{"formula": "Ca5Bi2Se2S6", "sg": "P-3m1", "xc": "HSE06, with r²SCAN's spin-orbit correction", "theoretical band gap in the cell [eV]": 1.01}
{"formula": "Ruddlesden-Popper SrSm2Al2O7", "xc": "HSE06, without spin-orbit coupling", "remark": "4f levels left out", "theoretical band gap in the cell [eV]": 5.06}
{"formula": "CdAl2SnAs4", "sg": "I-4", "xc": "HSE06, with r²SCAN's spin-orbit correction", "theoretical band gap in the cell [eV]": 1.12}